DFT results

DFT (r2SCAN) run on Ti4AlSnN2 in No. 187 finished: electronic DOS at the Fermi energy = 0.46 per eV per atom